crystal & space group & theory & result \\
\hline
Ga3AlSb4 & R3m & PET-OMat-S (machine-learned potential) & unit cell volume (hexagonal axes) 721.8 Å³; number of formula units Z 3; volume per atom 30.07 Å³ \\
Hg4Se3S & Pmn2_1, orthorhombic & r2SCAN+rVV10 & unit cell volume 449.9 Å³; number of formula units Z 2; volume per atom 28.12 Å³ \\